First-principles data

YCoSn (space group Pnma) was studied in r²SCAN+DMFT at 600 K with a fixed double counting, where its visible light transmittance of a 10 nm metal film (DMFT) equals 32 %, its energy gap of the paramagnetic phase in the DMFT optical-response calculation equals 0.0 eV, its ratio of DMFT to DFT optical spectral weight up to 0.5 eV equals 99 %, its DMFT-calculated linear absorption coefficient for 5000 nm light equals 19.3 per μm, its DMFT-calculated reflectivity R at λ = 5000 nm equals 77 % and its α_sol (flat surface, DMFT) equals 51.5 %. Fe2DyB2 (space group I4/mmm, tetragonal) was studied in r²SCAN+DMFT at 600 K with a fixed double counting (remark: 4f levels left out), where its visible light transmittance of a 10 nm metal film (DMFT) equals 21 %, its energy gap of the paramagnetic phase in the DMFT optical-response calculation equals 0.0 eV, its ratio of DMFT to DFT optical spectral weight up to 0.5 eV equals 77 %, its DMFT-calculated linear absorption coefficient for 5000 nm light equals 32.0 per μm, its DMFT-calculated reflectivity R at λ = 5000 nm equals 88 % and its α_sol (flat surface, DMFT) equals 45.3 %.